At the r2SCAN level, WFeSi (#62) shows an energy above hull of 94 meV/atom, a cohesive energy of 5.93 eV/atom, a states at Fermi level of 0.68 per eV per atom, an unenhanced Sommerfeld coefficient of 4.80 mJ/(mol K²), a density of 11.53 g/cm³ and a formation energy with spin-orbit coupling of -0.151 eV/atom.
According to PBEsol+DMFT, Mg2TiAu3 (#123) has an electronic heat capacity coefficient γ of 18.252 mJ/(mol K²).
At the r2SCAN level, Ba2Pd4Ga3Si (P-4m2) shows an energy above hull of 69 meV/atom, a cohesive energy of 4.04 eV/atom, a states at Fermi level of 0.53 per eV per atom, an unenhanced Sommerfeld coefficient of 12.6 mJ/(mol K²) and a density of 7.42 g/cm³.
According to r2SCAN, Mg3RhGa4 (#12) has an energy above hull of 103 meV/atom, a cohesive energy of 3.01 eV/atom, a states at Fermi level of 0.29 per eV per atom, an unenhanced Sommerfeld coefficient of 5.44 mJ/(mol K²) and a density of 5.22 g/cm³.
At the PBEsol+DMFT level, Sr2Ni2As2N (C2/m) (+2% uniaxial strain along [001]) shows an electronic heat capacity coefficient γ of 11.767 mJ/(mol K²).
At the PBEsol+DMFT level, VPt7 (#139) shows an electronic heat capacity coefficient γ of 39.104 mJ/(mol K²).
According to r2SCAN, Tm5Tl3 (#193) (remark: 4f levels left out) has an energy above hull of 2 meV/atom, a states at Fermi level of 1.00 per eV per atom, an unenhanced Sommerfeld coefficient of 18.80 mJ/(mol K²), a density of 11 g/cm³ and a formation energy with spin-orbit coupling of -0.470 eV/atom.
According to r2SCAN, Y2Pt8B (#38) has an energy above hull of 32 meV/atom, a cohesive energy of 6.30 eV/atom, a states at Fermi level of 0.40 per eV per atom, an unenhanced Sommerfeld coefficient of 10.4 mJ/(mol K²), a density of 15.4 g/cm³ and a formation energy with spin-orbit coupling of -0.824 eV/atom.
At the PBEsol+DMFT level, ScMo2Al4 (I4/mmm) shows an electronic heat capacity coefficient γ of 9.100 mJ/(mol K²).
According to r2SCAN, NbMnCoRu (#216) has an energy above hull of 28 meV/atom, a cohesive energy of 5.41 eV/atom, a states at Fermi level of 0.26 per eV per atom, an unenhanced Sommerfeld coefficient of 2.48 mJ/(mol K²) and a density of 9.04 g/cm³.
According to PBEsol+DMFT, Sc4TiCd5 (#123) has an electronic heat capacity coefficient γ of 29.34 mJ/(mol K²).
According to r2SCAN+rVV10, glassy Ta19.4Si7.4La4O69.2 (remark: a learned potential made the glass) has a vibrational entropy at 300 K of 2.36 k_B per atom and a zero-point energy of 77.0 meV/atom.